Calculated properties

Ti6GaN (space group R-3) was studied in r²SCAN, where its electrons per atom (filled shells, Ti 3d) equals 2.8, its band centre from the Fermi level (filled shells, Ti 3d) equals -1.32 eV, its electrons per atom (filled shells, Ga 4s) equals 1.2, its band centre from the Fermi level (filled shells, Ga 4s) equals -6.85 eV, its electrons per atom (filled shells, Ga 4p) equals 2.8 and its band centre from the Fermi level (filled shells, Ga 4p) equals -2.34 eV.
Within HSEsol, orthorhombic B4 Mg1 (space group Pnma, #62) is found to have a theoretical least direct gap of 1.16 eV.
monoclinic Pb7 S5 Se2 (space group C2/m, #12) was studied in GGA-PBEsol (remark: without LO-TO splitting), where its highest zone-center phonon frequency equals 221 cm-1.
Within r²SCAN, ScNbCoRu (space group P4mm) is found to have a bulk modulus of 158 GPa.